DFT-r2SCAN run on Pb3Sc4O12 (R3) finished: conventional cell volume (hexagonal axes) = 705.7 Å³, number of atoms in the cell = 57
DFT-r2SCAN run on CoPd4Pt5 (P4/mmm) finished: conventional cell volume (Z = 1) = 147.4 Å³, volume per atom = 14.74 Å³
SevenNet-l3i5 (machine-learned potential) run on orthorhombic HCdOF (Pmn21) finished: conventional cell volume (8 atoms) = 96.79 Å³
DFT-r2SCAN run on tetragonal Cu2HgF8 (P4/mcc) finished: conventional cell volume (Z = 2) = 297.2 Å³, volume per atom = 13.51 Å³
HSE06+D3 run on monoclinic Na2B8O13 (sodium octaborate) (P21/c) finished: conventional cell volume = 947.6 Å³, number of atoms in the cell = 92
DFT-HSE06 run on tetragonal HfSiO4 (hafnium orthosilicate) (I41/amd) finished: conventional cell volume = 255.9 Å³, number of formula units Z = 4
DFT-PBEsol run on tetragonal Mn2FeNi (P4mm) (remark: doubtful) finished: conventional cell volume = 42.09 Å³, number of atoms in the cell = 4, volume per atom = 10.52 Å³
r²SCAN+SOC run on orthorhombic PtIr (Pmmn) finished: conventional cell volume = 59.01 Å³, number of atoms in the cell = 4, volume per atom = 14.75 Å³
SevenNet-0+D3(BJ) (machine-learned potential) run on tetragonal MgHg4S4Te (I-4m2) finished: conventional cell volume = 536.7 Å³, number of formula units Z = 2
DFT-r2SCAN run on monoclinic Ca2ZnCd3Ga2Al2 (C2) finished: conventional cell volume = 428.9 Å³, number of formula units Z = 2
DFT-r2SCAN run on RhLiCu4 (F-43m) finished: conventional cell volume = 299.7 Å³, number of atoms in the cell = 24, volume per atom = 12.49 Å³
DFT-r2SCAN run on cubic Ca2NiO4 (Fd-3m) finished: conventional cell volume (56 atoms) = 745.6 Å³, volume per atom = 13.31 Å³